DFT results

r²SCAN gives La2MgRh3Sb4 (P-4m2, tetragonal) an electrons per atom (filled shells, Sb 5s) of 1.5, a band centre from the Fermi level (filled shells, Sb 5s) of -10.12 eV, an electrons per atom (filled shells, Sb 5p) of 3.5 and a band centre from the Fermi level (filled shells, Sb 5p) of -3.63 eV.

AK13 gives Zn6TeS4Se (Cm, monoclinic) a calculated band gap of 3.1 eV.